DFT results

Ta2WNb [F-43m, No. 216] by PET-OMAD-S (machine-learned potential) → lowest optical phonon at the zone centre (negative if imaginary) 108.9 cm⁻¹, mean linear thermal expansion coefficient at 300 K 7.731 10⁻⁶/K, mean Grüneisen parameter at 300 K 1.901, heat capacity at constant pressure at 300 K 97.56 J/(mol K), entropy at 298.15 K 155.76 J/(mol K)
Heusler TiNi2Ga by DFT-PBEsol → lowest optical phonon at the zone centre (negative if imaginary) 123.0 cm⁻¹, mean linear thermal expansion coefficient at 300 K 12.03 10⁻⁶/K, mean Grüneisen parameter at 300 K 2.074, heat capacity at constant pressure at 300 K 97.68 J/(mol K), entropy at 298.15 K 129.36 J/(mol K)
Pd (palladium) [R-3m, No. 166] by DFT-r2SCAN → lowest optical phonon at the zone centre (negative if imaginary) 57.74 cm⁻¹, mean linear thermal expansion coefficient at 300 K 11.97 10⁻⁶/K, mean Grüneisen parameter at 300 K 2.374, heat capacity at constant pressure at 300 K 25.95 J/(mol K), entropy at 298.15 K 38.20 J/(mol K) [experimental value: Pd (Fm-3m): linear thermal expansion coefficient 12 10⁻⁶/K (273 to 573 K), Grüneisen parameter 2.23 (derived from expansion, compressibility and heat capacity), standard entropy 8.9 cal/(mol K) (298 K); Pd (fcc, Fm-3m): heat capacity 25.8 J/(mol K) (293 K)]
TaZrWMo [F-43m] by DFT-r2SCAN → lowest optical phonon at the zone centre (negative if imaginary) 152.0 cm⁻¹, mean linear thermal expansion coefficient at 300 K 6.698 10⁻⁶/K, mean Grüneisen parameter at 300 K 1.763, heat capacity at constant pressure at 300 K 99.52 J/(mol K), entropy at 298.15 K 144.92 J/(mol K)
Mg3Zr [P4/mmm] by DFT-r2SCAN → lowest optical phonon at the zone centre (negative if imaginary) 140.2 cm⁻¹, mean linear thermal expansion coefficient at 300 K 13.75 10⁻⁶/K, mean Grüneisen parameter at 300 K 1.240, heat capacity at constant pressure at 300 K 95.92 J/(mol K), entropy at 298.15 K 120.88 J/(mol K)
AuGaSn [F-43m, No. 216] by DFT-PBEsol → lowest optical phonon at the zone centre (negative if imaginary) 117.2 cm⁻¹, mean linear thermal expansion coefficient at 300 K 16.10 10⁻⁶/K, mean Grüneisen parameter at 300 K 2.065, heat capacity at constant pressure at 300 K 76.02 J/(mol K), entropy at 298.15 K 138.36 J/(mol K)
CuPd2 [I4/mmm] by DFT-PBEsol → lowest optical phonon at the zone centre (negative if imaginary) 130.2 cm⁻¹, mean linear thermal expansion coefficient at 300 K 11.28 10⁻⁶/K, mean Grüneisen parameter at 300 K 2.159, heat capacity at constant pressure at 300 K 74.73 J/(mol K), entropy at 298.15 K 103.80 J/(mol K)
chalcopyrite MgSnSb2 by DFT-r2SCAN → lowest optical phonon at the zone centre (negative if imaginary) 45.86 cm⁻¹, mean linear thermal expansion coefficient at 300 K 4.098 10⁻⁶/K, mean Grüneisen parameter at 300 K 0.443, heat capacity at constant pressure at 300 K 95.16 J/(mol K), entropy at 298.15 K 161.28 J/(mol K)